Compound & Space group & Theory & RPA atomic volume [Å3/atom] \\
\hline
rhombohedral MgHfO$_{3}$ & R$\bar{3}$, no. 148 & the RPA on the volume (on r2SCAN's orbitals) & 11.44 \\